Calculations on Tl displaced from its lattice site in InAs with VASP (LDA) yield a threshold energy for atomic displacement of 8.58 eV, a minimum electron energy for atomic displacement of 527 keV, an energy barrier for return of 0.449 eV and a relaxation volume of the pair of -13.3 Å^3.